{"compound": "La₄IrSe₂S", "space_group": "#10", "method": "r2SCAN+rVV10", "color coordinate L*": 56, "a* value": -2, "CIELAB b*": -13, "chroma C*": 13}
{"compound": "Ti4NbZn", "space_group": "C2/m", "method": "r2SCAN", "elastic constant C46 [GPa]": 1.2}
{"compound": "MgLa2", "space_group": "Cmcm", "system": "+0.5% biaxial strain in the (001) plane", "method": "PBEsol", "density of states within about 0.2 eV of the Fermi energy [states/eV per atom]": 1.127, "strain energy per atom [meV per atom]": 0.368, "direction-averaged in-plane stress σ_ip (positive for tension) [GPa]": 0.312}
{"compound": "CaMg₄Ge₃", "space_group": "#123", "method": "r2SCAN", "remark": "metallic, and in good metals electrons carry most of the heat", "Pugh's ratio B/G": 1.55, "longitudinal acoustic velocity [km/s]": 5.51, "transverse elastic wave velocity v_t [km/s]": 3.24, "mean acoustic wave velocity [km/s]": 3.59, "characteristic Debye temperature Θ [K]": 382, "theoretical minimum κ_L [W/m·K]": 0.85}